r2SCAN meta-GGA gives LuNiGe3 (Cmmm) a states at the Fermi level of 0.25 per eV per atom.
r2SCAN meta-GGA predicts that Ag3Au8In2 (Cmmm) has a states at the Fermi level of 0.29 per eV per atom.
r2SCAN+rVV10 predicts that PdSbSr (I4_1md) has a states at the Fermi level of 0.37 per eV per atom.
r2SCAN meta-GGA gives Pd12TaY3 (P4/mmm) a states at the Fermi level of 0.18 per eV per atom.
r2SCAN meta-GGA gives AgSnZn (I4/mmm) a states at the Fermi level of 0.26 per eV per atom.
r2SCAN meta-GGA gives LaBeGe2 (Cmcm) a states at the Fermi level of 0.31 per eV per atom.
r2SCAN meta-GGA predicts that Au8SrZn4 (I4/mmm) has a states at the Fermi level of 0.29 per eV per atom.
r2SCAN meta-GGA gives NpSi2 (I4_1/amd) a states at the Fermi level of 0.69 per eV per atom.
r2SCAN meta-GGA predicts that HgIr(PO4)2 (C2/m) has a states at the Fermi level of 0.20 per eV per atom.
r2SCAN+rVV10 gives Ag3BrCl3 (P2_1/m) a states at the Fermi level of 0.57 per eV per atom.
r2SCAN meta-GGA predicts that C3Nb2Zr (Immm) has a states at the Fermi level of 0.31 per eV per atom.
r2SCAN meta-GGA gives Ba2Au5Sn3 (Ibam) a states at the Fermi level of 0.43 per eV per atom.
r2SCAN meta-GGA predicts that InPdZr (P6_3/mmc) has a states at the Fermi level of 0.50 per eV per atom.
r2SCAN meta-GGA predicts that ordered LaPd3Sb0.5P0.5 (Pmmn) has a states at the Fermi level of 0.38 per eV per atom.
r2SCAN+rVV10 predicts that AsSc3Te3 (P6_3/m) has a states at the Fermi level of 0.060 per eV per atom.
r2SCAN meta-GGA predicts that Pt2Sc3Zr (Pmc2_1) has a states at the Fermi level of 0.86 per eV per atom.
r2SCAN meta-GGA predicts that Ge8Pd21 (I4_1/a) has a states at the Fermi level of 0.28 per eV per atom.
r2SCAN meta-GGA gives EuPd3Al2 (P6/mmm) a states at the Fermi level of 0.43 per eV per atom.
r2SCAN meta-GGA gives CGeTaV (P6_3mc) a states at the Fermi level of 0.38 per eV per atom.
r2SCAN+rVV10 predicts that CaCs3Np3S8 (R-3m) has a states at the Fermi level of 0.27 per eV per atom.
r2SCAN meta-GGA gives Ti6Ru5Ga (Immm) a states at the Fermi level of 0.30 per eV per atom.
r2SCAN meta-GGA predicts that AlGeW (Fdd2) has a states at the Fermi level of 0.45 per eV per atom.
r2SCAN meta-GGA gives CuGaNi2 (Fm-3m) a states at the Fermi level of 0.60 per eV per atom.
r2SCAN meta-GGA gives MgPdS12Ti6 (C2/m) a states at the Fermi level of 0.47 per eV per atom.
r2SCAN meta-GGA predicts that AlSb2Zr (Amm2) has a states at the Fermi level of 0.27 per eV per atom.
r2SCAN+rVV10 predicts that GaNi5Te2 (I4/mmm) has a states at the Fermi level of 0.36 per eV per atom.
r2SCAN meta-GGA predicts that MgNiSn3 (Cmmm) has a states at the Fermi level of 0.33 per eV per atom.
r2SCAN meta-GGA predicts that Ba3Ir2Sn4 (C2/m) has a states at the Fermi level of 0.53 per eV per atom.
r2SCAN meta-GGA gives Pd3Au2In2 (R-3m) a states at the Fermi level of 0.31 per eV per atom.
r2SCAN meta-GGA predicts that Au4In2Pd (Cmmm) has a states at the Fermi level of 0.36 per eV per atom.
r2SCAN+rVV10 predicts that Ce2Se6Tl (Immm) has a states at the Fermi level of 0.57 per eV per atom.
r2SCAN meta-GGA gives Y2PtAuIn4 (Amm2) a states at the Fermi level of 0.25 per eV per atom.